Computed values

RbAuCl<sub>2</sub> [Pa-3]
functional: r²SCAN
formation energy: -1.3 eV atom⁻¹

zinc-blende CdTe [F-43m], +2.4% biaxial strain in the (001) plane
functional: r²SCAN
calculated minimum vertical band gap: 0.992 eV
experiment: unstrained CdTe (F-43m): band gap = 1.45 eV (bulk)